We ran r²SCAN+rVV10 on Tl₂Mn₂NpSe₄ [C2/m] and found that its cell volume per atom is 26.2 Å³ per atom. We ran r²SCAN+SOC on Fr₂Cs₃RbH₆ [Cm] and found that its cell volume per atom is 32.1 Å³ per atom. We ran r²SCAN+rVV10 on C2H12F6N2Si [C2/c] and found that its average net Bader charge per N atom is -1.14 e, its average net Bader charge per H atom is 0.29 e, its average net Bader charge per Si atom is 3.41 e, its average net Bader charge per C atom is 0.30 e and its average net Bader charge per F atom is -0.87 e. We ran r²SCAN+rVV10 on Sn₄SbTe₇ [P3̄m1] and found that its plasma frequency ω_p is 2.53 eV, its root-mean-square Fermi velocity is 4.27 ×10⁵ m/s, its ρλ is 35.0 ×10⁻¹⁶ Ω m², its minimum plasma frequency is 2.08 eV, its highest plasma frequency ω_p in any direction is 2.73 eV and its best-axis ρλ is 31.1 ×10⁻¹⁶ Ω m². When KSr₂USe₅ [Immm] is calculated with r²SCAN+rVV10 shifted to the HSE06 gap, the calculated absorption onset relative to the band gap is 0.13 eV, the E_onset (direct absorption, α = 10/μm) is 2.18 eV, the absorption coefficient at 589 nm from direct transitions is 6.0 per μm and the ideal solar cell efficiency for a 0.5 μm thick absorber with direct absorption only is 26.1 %. When Bi₂Sn₃Se₆ [Pnma] is calculated with DFT-HSE06, the calculated direct band gap is 0.55 eV. We ran DFT-r2SCAN on Sr₂Pd₆Sn [C2/m] and found that its single-crystal elastic constant C46 is -5.7 GPa. We ran DFT-r2SCAN on SrCaMgGa [F-43m] and found that its Sr 4d projected DOS at the Fermi level (states/eV per Sr atom) is 0.58, its Ca 3d projected DOS at the Fermi level (states/eV per Ca atom) is 0.49, its Ga 4s projected DOS at the Fermi level (states/eV per Ga atom) is 0.023 and its Ga 4p projected DOS at the Fermi level (states/eV per Ga atom) is 0.79. When Sr3AuIn [C2/m] is calculated with DFT-r2SCAN, the ⟨V_Bader⟩(Sr) is 27.0 Å3, the ⟨V_Bader⟩(Au) is 45.5 Å3 and the ⟨V_Bader⟩(In) is 57.5 Å3. When ordered Ga₀.₅Al₀.₅P [R3m] is calculated with DFT-r2SCAN, the specific heat c at T = 300 K is 0.534 J g⁻¹ K⁻¹. When FeIr₅ [Cmmm] (+2.4% uniaxial strain along [100]) is calculated with DFT-PBEsol, the cell volume per atom is 13.7 Å³ per atom. We ran DFT-PBEsol on ScTiRu₂ [Fm3̄m] and found that its ΔH_f is -0.62 eV per atom.